DFT results

Pt₅Ga (C2/m) | r2SCAN meta-GGA | unit cell volume: 181.2 Å³ | number of formula units Z: 2 | volume per atom: 15.10 Å³
Ag₃Sn₆As (P3) | r2SCAN meta-GGA | unit cell volume (80 atoms): 2219 Å³ | volume per atom: 27.74 Å³
NbIrCo (P6₃/mmc) | HSE06 hybrid DFT | unit cell volume (Z = 2): 81.51 Å³ | volume per atom: 13.58 Å³
WSi₂ (Fm-3m) | DFT (PBE) | unit cell volume (12 atoms): 204.9 Å³
MnFe₆Pt (P4/mmm) | DFT (PBEsol) (remark: doubtful) | unit cell volume: 89.84 Å³ | number of atoms in the cell: 8
cubic BaMoO₃ | HSE12s+SOC | unit cell volume (Z = 1): 64.20 Å³
SbF₃ (Fm-3m) | DFT (PBEsol) | unit cell volume: 176.4 Å³ | number of formula units Z: 4
hexagonal FeSe (P63/mmc) | DFT (PBE) | unit cell volume: 63.67 Å³ | number of formula units Z: 2
Mg3NiO4 (P4/mmm) | r2SCAN+U | unit cell volume: 74.16 Å³ | number of atoms in the cell: 8 | volume per atom: 9.270 Å³
GeSn5C2 (R3m) | optPBE-vdW | unit cell volume (hexagonal axes): 557.2 Å³ | number of atoms in the cell: 24
zinc-blende ZnS | DFT-LDA | unit cell volume (8 atoms): 148.6 Å³
Sr₂HfPbSe₆ (P4mm) | optPBE-vdW | unit cell volume (10 atoms): 316.8 Å³
LiCaHf2Sn2 (P-4m2) | DFT (PBE) | unit cell volume (6 atoms): 139.8 Å³ | volume per atom: 23.30 Å³
AgNi₃AuSn (R3m) | HSE06 hybrid DFT | unit cell volume (hexagonal axes, 18 atoms): 270.3 Å³
AsPO4 (Pnma) | r2SCAN+rVV10 | unit cell volume (24 atoms): 297.4 Å³ | volume per atom: 12.39 Å³
MgCuP (Pnma) | r2SCAN meta-GGA | unit cell volume: 176.0 Å³ | number of formula units Z: 4
Ti₂SiGe (Cmmm) | rSCAN | unit cell volume: 121.7 Å³ | number of formula units Z: 2 | volume per atom: 15.22 Å³
Hf₈Ni₂₁ (P-1) | r2SCAN meta-GGA | unit cell volume (Z = 1): 377.3 Å³
NbPdGe (P-6m2) | WC | unit cell volume (3 atoms): 46.75 Å³ | volume per atom: 15.58 Å³
Y₂Mo₃Si₄ (P2₁/c) | DFT (PBE) | unit cell volume (Z = 2): 304.0 Å³ | volume per atom: 16.89 Å³
LaCu2O4 (I41/a) | SevenNet-l3i5 (machine-learned potential) | unit cell volume (Z = 4): 344.8 Å³
Na₆MgCl₈ (Fm-3m) | HSE06 hybrid DFT | unit cell volume (Z = 4): 1421 Å³
Sc₄AlInN₆ (Cm) | PET-OMAD-S (machine-learned potential) | unit cell volume (24 atoms): 262.3 Å³
RhNi₇ (Fm-3m) | r2SCAN meta-GGA | unit cell volume: 353.8 Å³ | number of formula units Z: 4